First-principles data

Formula & Space group & Method & Result \\
\hline
Mn3Fe3Ge2 & P-6m2 & DFT-r2SCAN & volume of the unit cell (Z = 1) 104.2 Å³ \\
orthorhombic Ga2SrBaSi2 & #25 & GAM & volume of the unit cell (6 atoms) 157.3 Å³ \\
monoclinic Sb4P3S & #6 & r2SCAN+rVV10 & volume of the unit cell (Z = 1) 186.5 Å³ \\
GdCu5Sn & Pnma & PBE+U & volume of the unit cell 446.0 Å³; number of atoms in the cell 28 \\
monoclinic Pt2BaRaP2 & #4 & DFT-r2SCAN & volume of the unit cell 290.9 Å³; number of atoms in the cell 12 \\
PtNi3In4 & R3 & DFT-PBE & volume of the unit cell (hexagonal axes) 404.2 Å³; number of atoms in the cell 24 \\
monoclinic BaSiP2O8 & #12 & DFT-HSE06 & volume of the unit cell 301.7 Å³; number of formula units Z 2; volume per atom 12.57 Å³ \\
monoclinic In2TlKCl4 & #10 & r2SCAN+rVV10 & volume of the unit cell (Z = 1) 252.0 Å³; volume per atom 31.50 Å³ \\
orthorhombic C2H6Br5SeTa & #36 & PET-OMat-S+D3(BJ) (machine-learned potential) & volume of the unit cell (Z = 4) 1187 Å³ \\
cubic Cs2GeBr6 & #225 & PET-OMat-S (machine-learned potential) & volume of the unit cell 1373 Å³; number of atoms in the cell 36 \\
monoclinic Ni8Ge3Si5 & #8 & PET-OMat-S (machine-learned potential) & volume of the unit cell 406.2 Å³; number of atoms in the cell 32; volume per atom 12.69 Å³ \\
cubic InNiAu & #216 & rSCAN & volume of the unit cell 231.2 Å³; number of atoms in the cell 12 \\
cubic strontium hexaboride (SrB6) & #221 & PET-MAD-S 1.6 (machine-learned potential) & volume of the unit cell (Z = 1) 73.34 Å³; volume per atom 10.48 Å³ \\
B2 CoFe & Pm-3m & PET-OMat-S (machine-learned potential) & volume of the unit cell 22.96 Å³; number of formula units Z 1 \\
Ba3HfMn2O9 & P3m1 & DFT-r2SCAN & volume of the unit cell (15 atoms) 189.3 Å³ \\
cubic Zr4BN3 & #221 & r2SCAN+SOC & volume of the unit cell (Z = 1) 100.9 Å³ \\
orthorhombic Zn4PdTi3 & #59 & DFT-r2SCAN & volume of the unit cell 240.2 Å³; number of formula units Z 2; volume per atom 15.01 Å³ \\
rhombohedral SnPb3S3Se & #160 & DFT-PBEsol & volume of the unit cell (hexagonal axes, Z = 3) 619.5 Å³ \\
SrMnV3O10 & P-1 & PBE+U & volume of the unit cell (30 atoms) 402.9 Å³ \\
orthorhombic TcV8Zr3Ca4O32 & #42 & DFT-r2SCAN & volume of the unit cell (192 atoms) 2412 Å³ \\
monoclinic ZnPbMg2Se4 & #6 & PET-OMAD-S (machine-learned potential) & volume of the unit cell 213.1 Å³; number of formula units Z 1 \\
Au4Pb4BiSb3 & P-43m & DFT-r2SCAN & volume of the unit cell 332.8 Å³; number of formula units Z 1; volume per atom 27.74 Å³ \\
hexagonal lanthanum chloride & - & DFT-PBEsol & volume of the unit cell 206.0 Å³; number of atoms in the cell 8 \\
Hg4AgCuAl2 & R-3m & DFT-PBEsol & volume of the unit cell (hexagonal axes, 24 atoms) 449.4 Å³ \\